Calculated properties

Crystal	Symmetry	System	Method	Surface energy γ [J m-2]
Co2WN3	Imm2	(101) surface	DFT-r2SCAN	1.3
MgAl2S4	Pnma	(100) surface	r²SCAN+rVV10	0.7
IrRhO₄(211)	P-42₁m	-	DFT-r2SCAN	2.0
AlB2-type Ga₂Ca(11-22)	-	-	DFT-r2SCAN	1.0
ZnTi₃N(10-10)	P6₃/mmc	4.9 Å thick	PET-OMAD-S (machine-learned potential)	1.8
Li₃WO₅H(100)	Cc	-	DFT-r2SCAN	0.7
Er2MgIr3	P4/mmm	(111) surface	DFT-r2SCAN	1.9
Ba₂S₃(100)	I4₁md	-	DFT-r2SCAN	0.3